Simulation summary

Zr3Cr/HfO2 / DFT-r2SCAN (remark: a learned potential made the glass; this method failed a lab check: effective work function on HfO₂) / Φm,eff: 3.460 eV
Cd3Pb/Al2O3 / DFT-r2SCAN (remark: a learned potential made the glass; this method failed a lab check: effective work function on HfO₂) / Φm,eff: 3.937 eV
Zr3Zn on amorphous HfO2 / DFT-r2SCAN (remark: a learned potential made the glass; this method failed a lab check: effective work function on HfO₂) / Φm,eff: 3.534 eV
crystalline Zr3NbC4 on amorphous ZrO2 / DFT-r2SCAN (remark: a learned potential made the glass; this method failed its lab check) / Φm,eff: 3.931 eV